First-principles data

At the r2SCAN+U+rVV10 level, orthorhombic NiInCl3 (No. 62) shows a volume of the conventional unit cell of 456.0 Å³ and a number of atoms in the cell of 20.